Computed values

Na3HCl2 (P-3m1) | SevenNet-l3i5 (machine-learned potential) | volume 20.8 Å³/atom
Sr3Zn6Al3PbGe2 (Fmm2) | PET-OMat-S (machine-learned potential) | volume 22.1 Å³/atom
Al2Ag2La (I4/mmm), +1.5% biaxial strain in the (110) plane | HSE06 | volume 22.0 Å³/atom
MnCa3Cl8 (R-3m) | r²SCAN+U+rVV10 | volume 26.3 Å³/atom